AlGaB$_2$N$_4$ in #38, under biaxial strain of -1.5% in the (001) plane; r2SCAN; longest Ga bond length in the first coordination shell: 1.883 Å; strain perpendicular to the (001) plane: 0.976 %
Mg6CuGa in Amm2; r2SCAN; longest Ga bond length in the first coordination shell: 3.118 Å